DFT results

## AuGaS₂ (P3m1)
r2SCAN results
magnetic moment: 0.00 μB/atom

## Hf₂Ni₃Ag (P4mm)
r2SCAN results
electrons per atom (filled shells, Hf 5d): 3.2
band centre from the Fermi level (filled shells, Hf 5d): -2.46 eV
electrons per atom (filled shells, Ni 3d): 8.9
band centre from the Fermi level (filled shells, Ni 3d): -1.74 eV
electrons per atom (filled shells, Ag 4d): 9.7
band centre from the Fermi level (filled shells, Ag 4d): -5.44 eV